Simulation summary

| compound | symmetry | system | theory | remark | formation energy [eV] |
|---|---|---|---|---|---|
| monoclinic Al4Cu5Co | C2/m, #12 | neutral Co_Cu (next to 5 Al, 2 Co and 4 Cu), 30-atom cell, from the pure elements | DFT-PBEsol | - | -0.16 |
| rhombohedral Ga2NAs | R3m, #160 | neutral V_N, 28-atom cell, from the pure elements | DFT-PBEsol | - | -0.01 |
| tetragonal Cd4TeSeS2 | I-4, #82 | neutral V_Cd, Cd-rich | r2SCAN+rVV10 | - | 3.30 |
| monoclinic Ga2Ba4O | P21/m, #11 | neutral Ga_i, 28-atom cell, from the pure elements | DFT (LDA) | doubtful: it includes the strain energy of another functional's geometry | -1.11 |
| cubic TiZrBa2O6 | Fm-3m, #225 | neutral Ti_i, 40-atom cell, from the pure elements | r2SCAN+D3(BJ)-ATM | - | 4.87 |
| TaMnCo2 | Fm-3m | neutral Ta vacancy, 32-atom cell, from the pure elements | PET-OMat-S (machine-learned potential) | - | 2.68 |
| triclinic Zr2ON2 | P1, #1 | neutral V_O, site 1a at 0.99 0.55 0.75, O-rich | DFT-r2SCAN | - | 6.29 |
| MoPt2-type Pt2V | Immm, #71 | neutral v_V, V-rich | DFT-r2SCAN | - | 3.33 |
| tetragonal Zn5AgCo2Mg2 | P4/mbm, #127 | neutral V_Mg, Mg-rich | DFT-r2SCAN | - | 1.52 |
| trigonal Mg4Bi2O9 | P-3c1, #165 | neutral V_Bi, Bi-rich | DFT-r2SCAN | - | 7.68 |
| monoclinic Al2LiNaO4 | P2/m, #10 | neutral V_O, O-rich | DFT-r2SCAN | - | 7.29 |
| orthorhombic In6Mg2Sr | Immm, #71 | neutral V_In (5-fold site), 36-atom cell, from the pure elements | r2SCAN+D3(BJ) | doubtful: a label or description may not fit the structure that was computed | 0.87 |
| orthorhombic Hg2MgSe2S | Cmc21, #36 | neutral V_Se, Se-rich | r2SCAN+rVV10 | - | 1.90 |
| monoclinic ordered Cd0.5Hg0.5Te | P21/c, #14 | neutral Hg_Cd, 32-atom cell, from the pure elements | MACE-MPA-0 (machine-learned potential) | doubtful: it includes the strain energy of another functional's geometry | 0.58 |
| In3GaAl2As6 | Cm | neutral Ga-on-Al antisite (site 1 of 2), 36-atom cell, from the pure elements | DFT (LDA) | doubtful: it includes the strain energy of another functional's geometry | 0.37 |
| cubic FeK2O6I | Fm-3m, #225 | neutral V_Fe, 40-atom cell, from the pure elements | DFT-PBEsol | not the ground state | 5.06 |